The C vacancy in C4H4BrN2NaO3 [#15] (8f site at (0.21, 0.05, 0.67)) was studied in r2SCAN+rVV10 with HSE06 band edges, where its Franck–Condon shift for electron capture at charge +2 equals 2.65 eV and its spectral width of the emission at room temperature (e⁻ capture, initial q = +2) equals 1.13 eV.